- Sr$_3$Ca$_4$Sn$_3$N$_2$ (Cmmm, orthorhombic): r2SCAN distance to the convex hull 20 meV/atom, E$_{coh}$ per atom 3.63 eV per atom, DOS at E$_F$ 0.14 per eV per atom, Sommerfeld parameter γ from the bare DOS at E$_F$ 4.0 mJ/(mol K²), ρ 4.25 g/cm³, ΔH$_f$ (incl. SOC) -0.873 eV per atom
- Sr$_4$Pt$_3$Au (Pmm2, orthorhombic): r2SCAN distance to the convex hull 12 meV/atom, E$_{coh}$ per atom 4.33 eV per atom, DOS at E$_F$ 0.28 per eV per atom, Sommerfeld parameter γ from the bare DOS at E$_F$ 5.20 mJ/(mol K²), ρ 8.70 g/cm³, ΔH$_f$ (incl. SOC) -0.827 eV per atom
- Ru2BrCl5 (Pmmn): r²SCAN+rVV10 distance to the convex hull 9 meV/atom, E$_{coh}$ per atom 3.42 eV per atom, DOS at E$_F$ 0.58 per eV per atom, Sommerfeld parameter γ from the bare DOS at E$_F$ 10.88 mJ/(mol K²), ρ 4.15 g/cm³
- Zr3CuN (Cmcm): r2SCAN distance to the convex hull 0.0 meV/atom, E$_{coh}$ per atom 6.10 eV per atom, DOS at E$_F$ 0.66 per eV per atom, Sommerfeld parameter γ from the bare DOS at E$_F$ 7.80 mJ/(mol K²), ρ 7.04 g/cm³
- Ag7Zn2Ga2 (Imm2): r2SCAN distance to the convex hull 52 meV/atom, E$_{coh}$ per atom 2.59 eV per atom, DOS at E$_F$ 0.25 per eV per atom, Sommerfeld parameter γ from the bare DOS at E$_F$ 6.6 mJ/(mol K²), ρ 9.28 g/cm³
- La$_3$GaSi$_2$ (Pnma, orthorhombic): r2SCAN distance to the convex hull 59 meV/atom, E$_{coh}$ per atom 4.73 eV per atom, DOS at E$_F$ 0.53 per eV per atom, Sommerfeld parameter γ from the bare DOS at E$_F$ 7.44 mJ/(mol K²), ρ 5.58 g/cm³
- MnCo$_2$ (I4/mmm, tetragonal): r2SCAN distance to the convex hull 13 meV/atom, E$_{coh}$ per atom 4.37 eV per atom, DOS at E$_F$ 0.34 per eV per atom, Sommerfeld parameter γ from the bare DOS at E$_F$ 2.40 mJ/(mol K²), ρ 8.13 g/cm³
- Y$_2$CuIn (Fm$\bar{3}$m, cubic): r2SCAN distance to the convex hull 78 meV/atom, E$_{coh}$ per atom 4.02 eV per atom, DOS at E$_F$ 0.61 per eV per atom, Sommerfeld parameter γ from the bare DOS at E$_F$ 5.76 mJ/(mol K²), ρ 6.13 g/cm³
- TiVB (Cmcm, orthorhombic): r2SCAN distance to the convex hull 63 meV/atom, E$_{coh}$ per atom 5.76 eV per atom, DOS at E$_F$ 0.75 per eV per atom, Sommerfeld parameter γ from the bare DOS at E$_F$ 5.31 mJ/(mol K²), ρ 5.11 g/cm³
- La$_2$Au$_3$ (Cmcm, orthorhombic): r2SCAN distance to the convex hull 12 meV/atom, E$_{coh}$ per atom 4.51 eV per atom, DOS at E$_F$ 0.82 per eV per atom, Sommerfeld parameter γ from the bare DOS at E$_F$ 9.60 mJ/(mol K²), ρ 11.08 g/cm³, ΔH$_f$ (incl. SOC) -0.907 eV per atom
- Sr2Ni4ZnGe3 (P-4m2): r2SCAN distance to the convex hull 52 meV/atom, E$_{coh}$ per atom 3.96 eV per atom, DOS at E$_F$ 0.65 per eV per atom, Sommerfeld parameter γ from the bare DOS at E$_F$ 15.3 mJ/(mol K²), ρ 6.69 g/cm³
- Sr$_2$Ir$_2$In$_3$Sn (Cm, monoclinic): r2SCAN distance to the convex hull 0.0 meV/atom, E$_{coh}$ per atom 4.09 eV per atom, DOS at E$_F$ 0.44 per eV per atom, Sommerfeld parameter γ from the bare DOS at E$_F$ 8.40 mJ/(mol K²), ρ 8.73 g/cm³, ΔH$_f$ (incl. SOC) -0.543 eV per atom
- NiIr$_2$Ge$_4$ (C2/m, monoclinic): r2SCAN distance to the convex hull 66 meV/atom, E$_{coh}$ per atom 5.16 eV per atom, DOS at E$_F$ 0.31 per eV per atom, Sommerfeld parameter γ from the bare DOS at E$_F$ 5.18 mJ/(mol K²), ρ 10.51 g/cm³, ΔH$_f$ (incl. SOC) -0.231 eV per atom
- LaYMg2 (P4/mmm): r2SCAN distance to the convex hull 11 meV/atom, E$_{coh}$ per atom 2.98 eV per atom, DOS at E$_F$ 1.13 per eV per atom, Sommerfeld parameter γ from the bare DOS at E$_F$ 10.68 mJ/(mol K²), ρ 3.88 g/cm³
- Na$_2$AlF$_6$ (P2$_1$/c, monoclinic): r2SCAN distance to the convex hull 111 meV/atom, E$_{coh}$ per atom 4.22 eV per atom, DOS at E$_F$ 0.69 per eV per atom, Sommerfeld parameter γ from the bare DOS at E$_F$ 14.58 mJ/(mol K²), ρ 2.61 g/cm³
- YCu$_4$ZnGa$_2$ (R$\bar{3}$m, rhombohedral): r2SCAN distance to the convex hull 101 meV/atom, E$_{coh}$ per atom 3.60 eV per atom, DOS at E$_F$ 0.38 per eV per atom, Sommerfeld parameter γ from the bare DOS at E$_F$ 7.20 mJ/(mol K²), ρ 7.48 g/cm³